Calculated properties

r2SCAN meta-GGA gives Ta4AlB10 [P6/mmm, No. 191] a unit cell volume (15 atoms) of 135.4 Å³.
SevenNet-0 (machine-learned potential) gives InGaO3 [Cm, No. 8] a unit cell volume of 318.8 Å³ and a number of atoms in the cell of 20.
MACE-MPA-0 (machine-learned potential) gives HfTiSe4 [P-4m2, No. 115] a unit cell volume of 136.9 Å³ and a number of formula units Z of 1.
PET-OMat-S+D3(BJ) (machine-learned potential) predicts that Cu2MgTiS2Se2 [Fmm2] has a unit cell volume (32 atoms) of 659.9 Å³ and a volume per atom of 20.62 Å³.
r2SCAN meta-GGA gives La2Pd5Cu5 [Pmmm, No. 47] a unit cell volume (12 atoms) of 202.7 Å³ and a volume per atom of 16.89 Å³.
r2SCAN meta-GGA predicts that Sr2Ni2O3F2 [Fmmm, No. 69] has a unit cell volume (Z = 4) of 477.0 Å³ and a volume per atom of 13.25 Å³.
MACE-MPA-0 (machine-learned potential) gives TiNi2Cu [Pmmn, No. 59] a unit cell volume of 97.77 Å³ and a number of formula units Z of 2.
HSE06 hybrid DFT gives NiAs-type aluminum monophosphide a unit cell volume (Z = 2) of 63.60 Å³.
DFT (PBEsol) predicts that Ba3Ti2SnO9 [Cmmm, No. 65] has a unit cell volume (30 atoms) of 392.5 Å³.
r2SCAN+rVV10 gives Cd3SnSF6 [Pc] a unit cell volume (Z = 2) of 332.4 Å³.
PW91 gives MoSiC2 [P6_3mc, No. 186] a unit cell volume (Z = 2) of 94.16 Å³.
HSE06 hybrid DFT predicts that KGaSi [P6_3/mmc, No. 194] has a unit cell volume of 164.6 Å³ and a number of formula units Z of 2.